formula, symmetry, theory, remark, result
Hg4AuZr, P6/mmm, GGA-PBEsol, -, unit-cell volume (Z = 1) 121.9 Å³
gamma′-Fe4C, -, r²SCAN, doubtful, cell volume V (Z = 1) 55.21 Å³; volume per atom 11.04 Å³